With r2SCAN, we obtain for Na3RuO4 (C2/m) a shear modulus of elasticity of 48.7 GPa, a Young's modulus of 120 GPa, a negative ratio of transverse to axial strain of 0.23, a density of 4.17 g/cm^3, a bulk modulus B of 75.1 GPa and a universal elastic anisotropy index of 0.16.

Calculations on Cd4AsTe2I (I-42m) with r²SCAN+rVV10 shifted to the HSE06 gap yield a calculated optical absorption onset relative to E_g of 0.05 eV, a direct absorption onset at α = 10 μm⁻¹ of 2.71 eV, a direct optical absorption coefficient α at λ = 589 nm of 5.3 per μm and an ideal solar cell efficiency η (thickness L = 0.5 μm, direct absorption) of 29.6 %.

Calculations on K3ZrIr2O9 (P6_3/mmc) with r2SCAN yield an E_form of -1.77 eV/atom.

Calculations on InAlPAs (Pmm2) (uniaxial strain ∥ [001]: -1.5%) with HSE06 yield a unit-cell parameter a of 4.102 Å, a cell parameter along the b axis of 4.115 Å, a cell length c of 11.41 Å, a density of 4.271 g/cm^3, an average nearest-neighbour interatomic distance of 2.479 Å and a shortest As–neighbor distance in the first coordination shell of 2.460 Å.

With r2SCAN, we obtain for indium gallium zinc oxide (R3m) an average linear thermal expansion coefficient at 300 K of 6.0 ppm/K, a mean coefficient of linear thermal expansion from 300 to 1000 K of 7.4 ppm/K, a full-QHA average linear expansion coefficient α at 300 K of 6.1 ppm/K, an average Gruneisen parameter at 300 K of 1.14, a rate of pressure rise with temperature at constant volume at 300 K of 3.2 MPa/K and a zero-point lattice expansion ΔV/V of 0.71 % of volume.

Calculations on melt-quenched amorphous HfO2-SiO2-TiO2 (molar ratio 63:30:7) with r2SCAN (remark: a learned potential made the glass) yield an ε_s of 12.7.

With r²SCAN+rVV10, we obtain for C6H6NBr (P2_1/m) a shear modulus of elasticity of 5.1 GPa, a Young's modulus of 13.2 GPa, a negative ratio of transverse to axial strain of 0.30, a density of 1.88 g/cm^3, a bulk modulus B of 10.5 GPa and a universal elastic anisotropy index of 5.9.

With r²SCAN with HSE06 band edges, we obtain for Al2O3 with a crystalline Nb3HfC4 overlayer, interfacial oxygen 7 nm⁻² (remark: a learned potential made the glass; doubtful) a Schottky barrier Φ_p of 3.735 eV.

With r²SCAN with spin–orbit coupling, we obtain for holes in ZnGa3ON3 (P1) a Seebeck coefficient at 300 K and a carrier concentration of 1e+18 cm⁻³ of 609 uV/K, a Seebeck coefficient at 300 K and a carrier concentration of 1e+19 cm⁻³ of 412 uV/K, a Seebeck coefficient at 300 K and a carrier concentration of 1e+20 cm⁻³ of 227 uV/K and a Seebeck coefficient at 300 K and a carrier concentration of 1e+21 cm⁻³ of 89 uV/K.

Calculations on HfZr2NiRu2Al3 (Amm2) with r2SCAN yield a bulk resistivity times mean free path along the axis where the product is largest of 36.1 ×10⁻¹⁶ Ω m².

With r2SCAN, we obtain for Ca4Ag2AuZn (R-3m) a calculated E_g of 0.00 eV.

With r²SCAN+rVV10, we obtain for MoPt2Se5Te (Cm) a mean atomic volume of 23.2 Å^3/atom.

With HSE06 with r²SCAN's spin-orbit shift, we obtain for monolayer ZrS2 stacked on monolayer W0.75Mo0.25Te2 (remark: unreliable, as it has next to no gap) a calculated band gap E_g of W0.75Mo0.25Te2 of 1.22 eV and a calculated band gap E_g of ZrS2 of 1.98 eV.

Calculations on Na5TlF8 (I-4) with r2SCAN (remark: without LO-TO splitting) yield a highest optical phonon frequency at Γ of 415 cm-1.

With HSE06, we obtain for ordered Hf0.5Zr0.5O2 (Pmn2_1) (uniaxial strain ∥ [100]: -3%) a calculated minimum vertical band gap of 4.289 eV.

With HSE06 with spin–orbit coupling, we obtain for electrons in Bi2Se2S (R3m) a highest power factor normalised by the relaxation time at 300 K of 2.1 ×10¹⁰ W/(m K² s), a highest power factor normalised by the relaxation time at 600 K of 6.6 ×10¹⁰ W/(m K² s) and a highest power factor normalised by the relaxation time at 900 K of 12 ×10¹⁰ W/(m K² s).

With r²SCAN+rVV10, we obtain for C12H17NO2S4 (P-1) an E_form of -0.13 eV/atom.

Calculations on Zn6Ga5Al (C2/m) with r2SCAN (remark: metallic, and in good metals electrons carry most of the heat) yield a Pugh ratio (K/G) of 3.06, a speed of sound (longitudinal) of 4.01 km/s, a transverse wave speed c_T of 1.91 km/s, a v_m of 2.15 km/s, a Debye temperature of 254 K and a κ_min of 0.69 W m⁻¹ K⁻¹.

Calculations on C17H40N8O10 (C2) with r²SCAN+rVV10 yield a mean atomic volume of 8.1 Å^3/atom.

Calculations on a Ti dopant on an Al site (Ti_{Al}) in CaAlSiO4F (C2/c) with r²SCAN with HSE06 band edges yield a 300 K emission peak width (FWHM) for capture of a VBM hole by the 0 charge state of 0.80 eV.

Calculations on AlSbSSe3 (P1) with PBEsol yield an E_form of -0.34 eV/atom.

With HISS, we obtain for Tl2H2I3Br (Fmm2) (under biaxial strain of +1% in the (001) plane, other dimensions fixed) a lowest zone-centre optic mode frequency (negative when imaginary) of -62.73 cm-1.

Calculations on Ca2Pd7Al12 (P-6) with r2SCAN yield a second-order elastic constant C11 of 147 GPa, a second-order elastic constant C12 of 100 GPa, a second-order elastic constant C13 of 80.3 GPa, a second-order elastic constant C33 of 192 GPa and a second-order elastic constant C44 of 46.1 GPa.

Calculations on Ca2O(SO4) (C2/m) with r2SCAN yield a density of states effective mass for electrons of 0.67 m_e, an effective DOS N_c (T = 300 K) of 1.4e+19 cm⁻³, a gap to the next-higher conduction band of 1.17 eV, an effective mass (holes) of 2.3 m_e, a density of states effective mass of holes of 6.9 m_e and an effective valence band density of states (300 K) of 4.6e+20 cm⁻³.